Crystal; Symmetry; Method; Remark; Result
tetragonal AgCuZnSnSe₄; I4̄, #82; DFT (r2SCAN); -; net moment per formula unit 0.00 μB
CrSb2; Pnnm; revPBE; other calculations of this phase find no net moment; net moment per formula unit 2.01 μB
monoclinic Cs₂TlP₇; Cm, #8; r2SCAN+rVV10; -; total magnetic moment 0.00 μB per formula unit
monoclinic Sr(N₃)₂; P2₁/m, #11; r2SCAN+rVV10; -; net moment 0.00 μB per formula unit